DFT results

When plutonium ruthenium boride (PuRuB2) (space group Pnma, orthorhombic) is calculated with DFT-r2SCAN, the mean Bader basin volume (Pu) is 17.4 Å³, the mean Bader basin volume (Ru) is 15.6 Å³ and the mean Bader basin volume (B) is 8.5 Å³. When Pb4SnS3Se2 (space group Imm2, orthorhombic) is calculated with HSE12s+SOC (remark: doubtful: the gap is so narrow that the bands may be crossed or inverted), the computed smallest direct gap is 0.034 eV. When K5PS (space group P63/mmc) is calculated with r2SCAN+rVV10, the bulk modulus is 18 GPa. When neodymium molybdenum oxide (Nd2Mo4O15) (space group P-1, triclinic) is calculated with DFT-HSE06 (remark: 4f levels left out), the computed least direct gap is 4.54 eV. We ran DFT-r2SCAN on murchisite (Cr5S6) and found that its mean Bader basin volume (Cr) is 10.1 Å³ and its mean Bader basin volume (S) is 22.0 Å³. We ran DFT-r2SCAN on IrAl8 intermetallic (space group I4/mmm, tetragonal) (at 5 GPa) and found that its volume is 14.6 Å³ per atom. When Nd3Os2O10 (space group C2/m) is calculated with DFT-HSE06 (remark: 4f moments left out), the sizes of the largest moments within atomic spheres (Os) is 0.68 μB. We ran r2SCAN+rVV10 on Cs2HgPo (space group Fm-3m, cubic) and found that its computed least direct gap with spin-orbit coupling is 1.54 eV.